Simulation summary

Q: What does r2SCAN meta-GGA give for C40 VSi₂?
A: The unit cell volume is 112.7 Å³ and the number of atoms in the cell is 9.

Task: estimate the r2SCAN meta-GGA result for tetragonal LaAgBi₂ (P4/nmm).
Answer: unit cell volume (Z = 2) 228.9 Å³

Task: estimate the r²SCAN+rVV10 result for rhombohedral Ba₂As (R3̄m).
Answer: unit cell volume (hexagonal axes, Z = 3) 454.0 Å³

Task: estimate the DFT (PBEsol) result for tetragonal Ti₂N₂O (I4/mmm).
Answer: unit cell volume (Z = 2) 139.5 Å³

Q: What does r2SCAN meta-GGA give for triclinic SrHfSe₃ (P1̄)?
A: The unit cell volume (10 atoms) is 284.3 Å³.

Task: estimate the DFT (PBE) result for orthorhombic Ta₃ReOs₂Si₃ (Ima2).
Answer: unit cell volume (Z = 4) 539.6 Å³

Q: What does HSE06+D3(BJ) give for 1T-VS₂?
A: The unit cell volume (Z = 1) is 49.46 Å³ and the volume per atom is 16.49 Å³.

Task: estimate the SevenNet-l3i5 (machine-learned potential) result for trigonal Ca₂Au₆Sb (P3̄m1).
Answer: unit cell volume 203.2 Å³ and number of atoms in the cell 9

Task: estimate the r²SCAN+rVV10 result for double perovskite NaLaMgTeO₆.
Answer: unit cell volume (20 atoms) 239.4 Å³

Task: estimate the r2SCAN meta-GGA result for Hf8Ni6CuAu (Cm).
Answer: unit cell volume (Z = 2) 531.6 Å³ and volume per atom 16.61 Å³

Task: estimate the r2SCAN meta-GGA result for monoclinic HfGeN₂ (C2/m).
Answer: unit cell volume 304.0 Å³ and number of atoms in the cell 24

Q: What does DFT (PBEsol) give for Au4Cr (I4/m) (remark: not the ground state)?
A: The unit cell volume is 164.5 Å³ and the number of formula units Z is 2.

Q: What does DFT (PBE) give for tetragonal AlNbO₄ (P4̄m2)?
A: The unit cell volume is 60.44 Å³ and the number of atoms in the cell is 6.

Q: What does r2SCAN meta-GGA give for rhombohedral Y₄C₂SeS (R3m)?
A: The unit cell volume (hexagonal axes) is 947.0 Å³, the number of formula units Z is 6 and the volume per atom is 19.73 Å³.

Q: What does PET-OMat-S+D3(BJ) (machine-learned potential) give for orthorhombic GeSi₂O₆ (C222)?
A: The unit cell volume is 264.4 Å³, the number of atoms in the cell is 18 and the volume per atom is 14.69 Å³.

Task: estimate the GFN1-xTB (tight binding) result for Pt.
Answer: unit cell volume 69.10 Å³, number of atoms in the cell 4 and volume per atom 17.28 Å³

Task: estimate the r2SCAN meta-GGA result for hexagonal Hf₆CoGa₂ (P6̄2m).
Answer: unit cell volume 171.7 Å³, number of atoms in the cell 9 and volume per atom 19.08 Å³

Task: estimate the SevenNet-0+D3(BJ) (machine-learned potential) result for rhombohedral Cs₃Rb₂CuSb₂ (R3̄m).
Answer: unit cell volume (hexagonal axes) 940.5 Å³, number of atoms in the cell 24 and volume per atom 39.19 Å³

Q: What does r²SCAN+SOC give for hexagonal Ti₆CuGa₂ (P6̄2m)?
A: The unit cell volume is 144.6 Å³, the number of formula units Z is 1 and the volume per atom is 16.07 Å³.

Task: estimate the HSE06 hybrid DFT result for 1T-PtTe₂.
Answer: unit cell volume (Z = 1) 75.61 Å³

Q: What does MS0 give for Cr2Rh3 (I4/mmm)?
A: The unit cell volume is 126.8 Å³, the number of atoms in the cell is 10 and the volume per atom is 12.68 Å³.

Q: What does HSE06 hybrid DFT give for triclinic AgAlIBr₃ (P1)?
A: The unit cell volume (6 atoms) is 230.3 Å³ and the volume per atom is 38.39 Å³.

Q: What does r2SCAN meta-GGA give for cubic K₂WTcO₆ (Fm3̄m)?
A: The unit cell volume is 483.6 Å³, the number of formula units Z is 4 and the volume per atom is 12.09 Å³.

Task: estimate the DFT (PBEsol) result for PtCuBe2 (Fm-3m).
Answer: unit cell volume 167.2 Å³ and number of formula units Z 4

Task: estimate the DFT (PBE) result for cubic Cs₂AgBiCl₆.
Answer: unit cell volume 1314 Å³ and number of formula units Z 4

Task: estimate the MACE-MPA-0 (machine-learned potential) result for Sr2RuSnO6 (Fm-3m).
Answer: unit cell volume (Z = 4) 533.6 Å³ and volume per atom 13.34 Å³

Q: What does r2SCAN meta-GGA give for tetragonal MoRh₅Ga₄ (P4/mmm)?
A: The unit cell volume is 137.1 Å³ and the number of formula units Z is 1.

Task: estimate the PET-OMAD-S (machine-learned potential) result for La3W2N6 (I4/mmm).
Answer: unit cell volume 322.6 Å³ and number of formula units Z 2

Task: estimate the HSE06 hybrid DFT result for trigonal RbLaPbF₆ (P3).
Answer: unit cell volume 148.3 Å³ and number of atoms in the cell 9

Q: What does r²SCAN+D3 give for cubic Ru₂VGe (Fm3̄m)?
A: The unit cell volume (16 atoms) is 211.4 Å³ and the volume per atom is 13.21 Å³.

Q: What does TPSS give for trigonal Nb₃CrAl₂B₂ (P3m1)?
A: The unit cell volume is 114.7 Å³, the number of atoms in the cell is 8 and the volume per atom is 14.34 Å³.

Q: What does DFT (PBE) give for tetragonal Mn₂Ga₂Ge (P4̄c2)?
A: The unit cell volume is 302.4 Å³, the number of atoms in the cell is 20 and the volume per atom is 15.12 Å³.